Computed values

PuNi₅ (P6/mmm)
functional: mBEEF
calculated band gap: 0.00 eV